Computed values

When Se_Bi in Bi2 F2 O1 Sr2 Ti2 (Fmmm) (substituted fraction x = 1/8) is calculated with PBEsol+DMFT, the largest lasting moment of a d shell in the paramagnet is 0.382 μB and the largest instantaneous moment of a d shell is 1.537 μB. When Al1 B4 N5 (I-4) is calculated with r2SCAN, the lowest optical phonon at the zone centre (negative if imaginary) is 466.1 cm⁻¹, the mean lattice thermal conductivity at 300 K is 170.4 W/(m K), the lattice thermal conductivity across the c axis at 300 K is 170.3 W/(m K), the lattice thermal conductivity along the c axis at 300 K is 170.6 W/(m K) and the mean lattice thermal conductivity at 300 K with a single isotope of each element is 185.2 W/(m K).